Calculated properties

CrZrSnO6 in P42nm by r2SCAN+U -> absolute value of eQV_zz/h at the zirconium nucleus 34.8 MHz, frequency of the uppermost Zr NQR line 10.4 MHz, electric field gradient V$_{zz}$ at Sn 5.75 ×10²¹ V/m², electric field gradient asymmetry η at the tin nucleus 0.08